Within r2SCAN, ordered Mg₀.₅Zn₀.₅Ga (#63) is found to have an energy above the hull (EAH) of 56 meV/atom, a cohesion energy of 2.28 eV per atom, a DOS at the Fermi level of 0.27 per eV per atom, a band value of the electronic specific heat coefficient of 1.28 mJ/(mol K²) and a calculated density of 5.43 g/cc.